Calculated properties

formula & symmetry & method & result \\
\hline
CuLaAs2 & Fmm2 & DFT (r2SCAN) & La 5d PDOS per atom integrated over occupied states 2.1; La 4f PDOS per atom integrated over occupied states 0.2; La 4f-band center vs. EF (occupied states) -1.73 eV; Cu 3d PDOS per atom integrated over occupied states 9.7; Cu 3d-band center vs. EF (occupied states) -2.88 eV; As 4s PDOS per atom integrated over occupied states 1.6 \\
C5H11Cl2N3 & P21 & r²SCAN+rVV10 & C 2p PDOS per atom integrated over occupied states 2.8; centre of gravity of the occupied C 2p states with respect to the top of the valence band -5.08 eV; H 1s PDOS per atom integrated over occupied states 0.6; centre of gravity of the occupied H 1s states with respect to the top of the valence band -6.21 eV; N 2p PDOS per atom integrated over occupied states 3.7; centre of gravity of the occupied N 2p states with respect to the top of the valence band -6.55 eV \\